crystal; symmetry; method; result
monoclinic calcium bismuth nickel oxide (CaBi2NiO6); P2_1/c, no. 14; r²SCAN+U; "distance to the convex hull 106 meV/atom; mass per unit volume 7.83 g/cm³; formation energy with SOC -1.470 eV per atom"
RbAgPtCl6; P312; r²SCAN+rVV10; "distance to the convex hull 87 meV/atom; E_coh per atom 3.05 eV per atom; mass per unit volume 3.75 g/cm³; formation energy with SOC -1.056 eV per atom"
monoclinic InSb2Se4Br; C2/m, no. 12; r²SCAN+rVV10; "distance to the convex hull 0.0 meV/atom; E_coh per atom 3.07 eV per atom; mass per unit volume 5.65 g/cm³; formation energy with SOC -0.500 eV per atom"
trigonal potassium copper mercury fluoride (KCuHgF6); P312, no. 149; r²SCAN; "distance to the convex hull 21 meV/atom; E_coh per atom 3.15 eV per atom; mass per unit volume 4.61 g/cm³; formation energy with SOC -1.978 eV per atom"
BaCaSi; Pnma; r²SCAN; "distance to the convex hull 0.0 meV/atom; E_coh per atom 3.46 eV per atom; mass per unit volume 3.44 g/cm³"
triclinic rubidium potassium manganese sulfide (RbKMnS3); P-1, no. 2; r²SCAN+rVV10; "distance to the convex hull 75 meV/atom; E_coh per atom 3.51 eV per atom; mass per unit volume 2.77 g/cm³"
CsGaBr3; P21/c; r²SCAN+rVV10; "distance to the convex hull 0.0 meV/atom; E_coh per atom 3.07 eV per atom; mass per unit volume 3.98 g/cm³"
Ca3BiI3; Pm-3m; r²SCAN+rVV10; "distance to the convex hull 10 meV/atom; E_coh per atom 3.52 eV per atom; mass per unit volume 4.57 g/cm³; formation energy with SOC -1.564 eV per atom"